Mg₂AlSbO₆ (R3̄, rhombohedral) / r²SCAN / unit cell volume (hexagonal axes, Z = 3): 304.2 Å³